DFT results

| Compound | Symmetry | Functional | Remark | Result |
|---|---|---|---|---|
| Fe7In(PO4)8 | P1 | r2SCAN+U | - | density 2.77 g/cm³; energy above competing phases 42 meV/atom |
| La1 Nb1 O3 | P1 | DFT-r2SCAN | - | density 6.50 g/cm³; energy above competing phases 12 meV/atom; cohesive energy 7.00 eV/atom |
| Au1 Cu4 U1 | F4̄3m | DFT-r2SCAN | - | density 12.6 g/cm³ |
| Al1 Ga1 O5 Pt1 | P2/m | DFT-r2SCAN | - | density 7.16 g/cm³; energy above competing phases 24 meV/atom; cohesive energy 5.19 eV/atom |
| Ba2 Ge4 Pt3 Rh1 | P4̄m2 | DFT-r2SCAN | elastically unstable | density 10 g/cm³ |
| a-Zn₀.₃₈Ga₀.₃₅In₀.₂₇Ox | - | r2SCAN+rVV10 | a learned potential made the glass | density 5.81 g/cm³ |
| F9 Mg1 Sn2 | P1̄ | DFT-r2SCAN | - | density 4.11 g/cm³; energy above competing phases 26 meV/atom; cohesive energy 4.30 eV/atom |
| Bi5 La8 Te1 | I4̄ | r2SCAN+rVV10 | - | density 8.05 g/cm³ |